LiRaPO4 (space group P31c) by DFT-r2SCAN → theoretical minimum vertical gap between the valence and conduction bands 4.96 eV, theoretical band gap including spin-orbit coupling 4.92 eV
InSbS3 (space group #62) by DFT-HSE06 → theoretical minimum vertical gap between the valence and conduction bands 2.27 eV
Ag2MgSiTe4 (space group #121) by DFT-HSE06 → theoretical minimum vertical gap between the valence and conduction bands 1.39 eV
K3PmY2S6 (space group #12) by DFT-HSE06 (remark: 4f levels left out) → theoretical minimum vertical gap between the valence and conduction bands 3.61 eV
MgCdO2 (space group R3m) by DFT-HSE06 → theoretical minimum vertical gap between the valence and conduction bands 2.17 eV, theoretical band gap including spin-orbit coupling 2.16 eV
MgV4Sb2(PO4)6 (space group C2) by DFT-HSE06 → theoretical minimum vertical gap between the valence and conduction bands 1.34 eV, theoretical band gap including spin-orbit coupling 1.34 eV
Cs2Zr(IO3)6 (space group #148) by DFT-HSE06 → theoretical minimum vertical gap between the valence and conduction bands 4.97 eV, theoretical band gap including spin-orbit coupling 4.71 eV, theoretical minimum vertical band gap in the presence of SOC 4.85 eV
Li2PuAlH8 (space group #2) by DFT-HSE06 → theoretical minimum vertical gap between the valence and conduction bands 1.11 eV
VOF3 (vanadium(V) oxyfluoride) (space group #14) by GW (G0W0@r2SCAN) → theoretical minimum vertical gap between the valence and conduction bands 7.08 eV, quasiparticle weight at the valence band maximum 0.75, quasiparticle renormalization factor Z at the CBM 0.76
CaBiO2I (space group #63) by DFT-HSE06 → theoretical minimum vertical gap between the valence and conduction bands 4.12 eV, theoretical band gap including spin-orbit coupling 3.46 eV, theoretical minimum vertical band gap in the presence of SOC 3.61 eV
Cs2Cu2TiS4 (space group #132) by DFT-HSE06 → theoretical minimum vertical gap between the valence and conduction bands 2.96 eV, theoretical band gap including spin-orbit coupling 2.53 eV
Mg13Cr3S16 (space group #204) by DFT-HSE06 → theoretical minimum vertical gap between the valence and conduction bands 1.69 eV
Ra2CaSeO6 (space group #225) by DFT-HSE06 → theoretical minimum vertical gap between the valence and conduction bands 3.90 eV, theoretical band gap including spin-orbit coupling 3.89 eV, theoretical minimum vertical band gap in the presence of SOC 3.89 eV
davidlloydite (Zn3(AsO4)2·4H2O) by DFT-HSE06 → theoretical minimum vertical gap between the valence and conduction bands 5.27 eV
Li2FeTiO4 (space group Cc) by DFT-HSE06 → theoretical minimum vertical gap between the valence and conduction bands 1.52 eV
RbHo(SO4)2 (space group #147) by DFT-HSE06 (remark: 4f levels left out) → theoretical minimum vertical gap between the valence and conduction bands 7.64 eV
Ba2CmTiO6 (space group #225) by DFT-HSE06 → theoretical minimum vertical gap between the valence and conduction bands 1.36 eV
CsCuS2 (space group #63) by DFT-HSE06 → theoretical minimum vertical gap between the valence and conduction bands 2.09 eV
Na3Mg2RuO6 (space group #12) by DFT-r2SCAN → theoretical minimum vertical gap between the valence and conduction bands 1.63 eV
CaTaNbO6 (space group P-31c) by DFT-HSE06 → theoretical minimum vertical gap between the valence and conduction bands 5.41 eV, theoretical band gap including spin-orbit coupling 5.39 eV, theoretical minimum vertical band gap in the presence of SOC 5.41 eV
Bi6Zn2Te4Se2S5 (space group #164) by DFT-HSE06 → theoretical minimum vertical gap between the valence and conduction bands 0.53 eV, theoretical band gap including spin-orbit coupling 0.00 eV
C17H17ClIN3O (space group #9) by DFT-HSE06 → theoretical minimum vertical gap between the valence and conduction bands 3.63 eV, theoretical band gap including spin-orbit coupling 3.35 eV, theoretical minimum vertical band gap in the presence of SOC 3.37 eV
Dy2O3 (dysprosia) (space group #206) by DFT-HSE06 (remark: 4f levels left out) → theoretical minimum vertical gap between the valence and conduction bands 5.51 eV; vs measured: band gap = 5.0 eV
SrCd2Sb2 (space group P-3m1), on the r2SCAN+rVV10 structure by DD-r2SCANH → theoretical minimum vertical gap between the valence and conduction bands 0.73 eV
ScAlN2 (space group #26) by GW (G0W0@r2SCAN) → theoretical minimum vertical gap between the valence and conduction bands 4.58 eV, quasiparticle weight at the valence band maximum 0.77, quasiparticle renormalization factor Z at the CBM 0.81
CuAs2 (space group P21/c) by DFT-HSE06 → theoretical minimum vertical gap between the valence and conduction bands 1.25 eV, theoretical band gap including spin-orbit coupling 1.13 eV, ρ 6.01 g cm⁻³, formation energy ΔEcp relative to the most competing phases -19 meV per atom; vs measured: density = 5.97 g/cm³ (paxite, calculated from X-ray cell)
Na2PdF4 (space group P21/c) by GW (G0W0@r2SCAN) → theoretical minimum vertical gap between the valence and conduction bands 5.45 eV, quasiparticle weight at the valence band maximum 0.79, quasiparticle renormalization factor Z at the CBM 0.78, theoretical band gap including spin-orbit coupling 5.35 eV, theoretical minimum vertical band gap in the presence of SOC 5.41 eV
AgSCN (space group C2/c) by DFT-r2SCAN → theoretical minimum vertical gap between the valence and conduction bands 2.94 eV
BaSr7Ga4Nb4O24 (space group #156) by PBE0 → theoretical minimum vertical gap between the valence and conduction bands 5.62 eV, theoretical band gap including spin-orbit coupling 5.61 eV, ρ 5.86 g cm⁻³, formation energy ΔEcp relative to the most competing phases 43 meV per atom
Ag2HgSiSe3S (space group #8) by DFT-HSE06 → theoretical minimum vertical gap between the valence and conduction bands 1.18 eV, theoretical band gap including spin-orbit coupling 1.01 eV, ρ 5.90 g cm⁻³, formation energy ΔEcp relative to the most competing phases 31 meV per atom
GdYb2VO6 (space group #12) by DFT-HSE06 → theoretical minimum vertical gap between the valence and conduction bands 0.68 eV
Sr2MnTiO6 (space group #225) by r2SCAN+U → theoretical minimum vertical gap between the valence and conduction bands 1.63 eV